[r2SCAN+rVV10] LuPb2 (space group I4/mmm): total magnetic moment per formula unit = 0.00 μB
[DFT-r2SCAN] orthorhombic SrGe2: total magnetic moment per formula unit = 0.00 μB
[DFT-r2SCAN] scandium silicide ScSi2 (space group Cmcm): total magnetic moment per formula unit = 0.00 μB
[r2SCAN+U] Li7Mn2O6F3 (space group P-31m) (remark: the magnetic order is undecided): total magnetic moment per formula unit = 6.00 μB
[HSEsol] CsCl-type NpTe: total magnetic moment per formula unit = 4.87 μB
[DFT-r2SCAN] Fe-Co-Pt-Cu compound FeCo4Pt6Cu (space group Pmm2) (remark: another spin order may be lower): total magnetic moment per formula unit = 13.39 μB
[DFT-r2SCAN] Ta5Nb2Te (space group P4/nmm): total magnetic moment per formula unit = 0.00 μB
[DFT-r2SCAN] Nb3Ru4Ni (space group I4/mmm) (remark: another spin order may be lower): total magnetic moment per formula unit = 0.56 μB
[DFT-r2SCAN] Zr3TaC2N2 (space group R-3m): total magnetic moment per formula unit = 0.00 μB
[r2SCAN+rVV10] CsZr6Nb6Ge12Sb8Te4 (space group Fmmm): total magnetic moment per formula unit = 0.00 μB
[DFT-r2SCAN] La2HgF8 (space group Immm): total magnetic moment per formula unit = 0.00 μB
[r2SCAN+rVV10] gallium sulfide GaS (space group R-3m): total magnetic moment per formula unit = 0.00 μB
[DFT (LDA)] V2CoRu (space group P4/mmm) (remark: another spin order may be lower): total magnetic moment per formula unit = 2.31 μB
[DFT-HSE06] yttrium indium sulfide Y3InS6 (space group Pnnm): total magnetic moment per formula unit = 0.00 μB
[DFT-r2SCAN] gadolinium aluminum chromium sulfide Gd3AlCrS7 (space group P1): total magnetic moment per formula unit = 7.00 μB
[DFT-r2SCAN] cadmium manganese sulfide CdMnS2 (space group P3m1): total magnetic moment per formula unit = 0.00 μB